First-principles data

* Ca2PbSnTe4 [P4/mmm]: r²SCAN+rVV10 energy spacing of the two uppermost valence bands 0.58 eV
* a-Sc40O60 (at.%), N_O, avg. over sites, EF = 0 at the VBM, N2 and O2 molecule references: HSE06 (remark: this method failed its lab check; a learned potential made the glass) ΔEf (charge state +1) 3.43 eV, ΔEf (charge state 0) 5.69 eV, ΔEf (charge state -1) 7.61 eV
* MoNiPt2 [Pmmn]: r2SCAN reflectivity (450 nm) 66 %, reflectivity (550 nm) 67 %, reflectivity (633 nm) 65 %, reflectivity (650 nm) 64 %
* Y2Rh3PdIn2 [P3m1], Y_In⁰ (next to 6 Rh), 32-atom supercell, referenced to the pure elements: optB86b-vdW (remark: doubtful: it includes the strain energy of another functional's geometry) E_form -0.52 eV
* ZrCoBi(100) on BaCeO3(010): r²SCAN+rVV10 work of separation per unit area 1.70 J/m^2, shortest film–substrate distance 1.90 Å, dipole-induced potential shift at the interface 1.63 eV
* W2Fe6SiGe3 [I4mm]: MVS electronic DOS in a window of about ±0.4 eV centered on the Fermi energy 0.642 states/eV per atom
* Ba3Cu2Al7 [R-3m]: r2SCAN mean Bader atomic volume of barium 26.0 Å3, mean Bader atomic volume of copper 22.4 Å3, mean Bader atomic volume of aluminum 21.1 Å3
* Mn3In2Sb3O14 [C2/m], (110) face, outermost layer half a layer of O, subsurface O, from the bulk band edges: r²SCAN+U conduction band minimum below the vacuum level 4.85 eV
* Rb5YO4 [Pmmn]: r²SCAN+rVV10 average Rb Bader charge 0.79 e, average Y Bader charge 2.02 e, average O Bader charge -1.49 e
* Ti8AgPdZn2 [I4/mmm], uniaxially strained by -1% along [001]: PBEsol volume 15.9 Å^3/atom
* CaLaPd2Pt6B2 [P6/mmm]: r2SCAN imaginary dielectric function ε2 (interband only) at 0.5 eV 53, imaginary dielectric function ε2 (interband only) at 0.75 eV 51, imaginary dielectric function ε2 (interband only) at 1 eV 37, imaginary dielectric function ε2 (interband only) at 1.25 eV 39, imaginary dielectric function ε2 (interband only) at 1.5 eV 32, imaginary dielectric function ε2 (interband only) at 2 eV 22
* AgP15 [P-1], O_P, Wyckoff site 2i, x = 0.37, y = 0.55, z = 0.63: r²SCAN+rVV10 with HSE06 band edges E(+/-) - E_VBM 1.10 eV, E_CBM - E(+/-) 0.55 eV
* LiInS2 [Pna21]: r2SCAN computed energy gap of the non-polar reference 2.15 eV
* Rb3Er(PO4)2 [P-3m1], electrons: HSE06 largest ratio of power factor to scattering time at 300 K 2.8 ×10¹⁰ W/(m K² s), largest ratio of power factor to scattering time at 600 K 7.8 ×10¹⁰ W/(m K² s), largest ratio of power factor to scattering time at 900 K 14 ×10¹⁰ W/(m K² s)
* C14H13NOS [P21]: r²SCAN+rVV10 energy above the ground-state hull 205 meV/atom, energy of cohesion 5.01 eV per atom, mass density 1.40 g cm⁻³
* Cu(OH)F [P21/c], (11-1) face, outermost layer F, subsurface Cu, from the bulk band edges: r²SCAN+rVV10 VBM depth below vacuum 6.70 eV
* WMo3S8 [P-6m2], electrons in the conduction band: r²SCAN+SOC (remark: The undoped crystal's own electrons and holes change the coefficient by 10 μV/K or more up to 10¹⁸ per cm³ at 900 K, and the second set's often at heavier doping and lower temperature too. Those values hang on the gap, and on giving electrons and holes the same relaxation time. r2SCAN usually makes a gap too narrow) Seebeck coefficient S at T = 600 K and doping concentration 1e+18 cm⁻³ -718 μV K⁻¹, Seebeck coefficient S at T = 600 K and doping concentration 1e+19 cm⁻³ -520 μV K⁻¹, Seebeck coefficient S at T = 600 K and doping concentration 1e+20 cm⁻³ -323 μV K⁻¹, Seebeck coefficient S at T = 600 K and doping concentration 1e+21 cm⁻³ -138 μV K⁻¹
* NiRu2Ir9 [P4/mmm]: r2SCAN partial DOS of Ni 3d states at EF per eV and Ni atom 1.04, partial DOS of Ru 4d states at EF per eV and Ru atom 0.88, partial DOS of Ir 5d states at EF per eV and Ir atom 0.76
* Sc5MnPt6 [Immm]: r2SCAN mean Bader atomic volume of scandium 9.9 Å3, mean Bader atomic volume of manganese 12.0 Å3, mean Bader atomic volume of platinum 24.4 Å3
* BaPdBi3 [Pmn21]: r²SCAN+rVV10 total DOS at the Fermi energy calculated with SOC 0.50 per eV per atom
* LaW2SiGeC [P4mm], cell parameters taken from LaCr2SiGeC: r2SCAN elastic constant C33 305.6 GPa, elastic constant C44 112.7 GPa, isotropic Poisson ratio (VRH) 0.271, polycrystalline P-wave velocity 6.174 km/s, shear sound speed (polycrystalline) 3.463 km/s, elastic-constant Debye temperature TD 461.3 K
* Cu2MgO4 [I41/a], Cu vacancy, in equilibrium with the phases into which the crystal would decompose: r²SCAN with HSE06 band edges (remark: further charges may be stable) defect formation energy at the valence band maximum (q = -3) 9.69 eV
* SrRh3B2 [P6/mmm]: r2SCAN plasma energy ħω_p 3.65 eV, root mean square (RMS) electron velocity on the Fermi surface 5.70 ×10⁵ m/s, ρ0λ product 22.4 ×10⁻¹⁶ Ω m², lowest Drude plasma frequency 3.20 eV, maximum Drude plasma frequency 4.41 eV, best-axis ρλ 15.6 ×10⁻¹⁶ Ω m²
* cubic antiperovskite Ba3SbN [Pm-3m]: r²SCAN+rVV10 dNN(Ba–N) 2.74 Å, dNN(Ba–Sb) 3.87 Å
* HgBe7S6Se2 [P3m1]: SOGGA11-X absorption edge at α = 10 μm⁻¹ 6.010 eV, reflectivity at 589 nm 13.84 %, refractive index at a wavelength of 589 nm 2.185, imaginary part of the refractive index at 589 nm 0.000, refractive index at a wavelength of 193 nm 2.719, imaginary part of the refractive index at 193 nm 0.226
* AgCo(SO4)2 [C2/m], treated as non-magnetic: r²SCAN+rVV10 bulk modulus 74 GPa
* zinc-blende MgSe, +1.6% equibiaxial strain in (001): DD-r²SCANH computed energy gap 4.35 eV; vs experiment: unstrained MgSe (zincblende, F-43m): band gap = 4.0 eV
* AgCoO2 [P63/mmc], interstitial Li, in the growth that favours it most: r²SCAN with HSE06 band edges (remark: further charges may be stable) defect formation energy with EF halfway between the VBM and CBM 2.28 eV
* CaMgSb [I4/mmm], -3% uniaxial strain along [001]: HSE06 computed energy gap 0.00 eV
* RuAl(110)/PbWO4(001) (scheelite type): r²SCAN+rVV10 (remark: this method failed its lab check) interface separation energy 1.05 J/m^2, work of adhesion (limited to the metal's work of cohesion) 1.05 J/m^2, contact angle 128 degrees
* CdAl4As4S [R3m], holes: HSE06+SOC largest ratio of power factor to scattering time at 300 K 3.6 ×10¹⁰ W/(m K² s), largest ratio of power factor to scattering time at 900 K 29 ×10¹⁰ W/(m K² s)
* wurtzite ZnO, Na_Zn–V_O pair: r2SCAN (remark: a level of Na_Zn may be missing) E_bind (> 0 is attractive) for (Na_Zn–V_O)⁺ from Na_Zn⁻ + V_O²⁺ 1.28 eV, E_bind (> 0 is attractive) for (Na_Zn–V_O)⁻ from Na_Zn⁻ + V_O⁰ 0.25 eV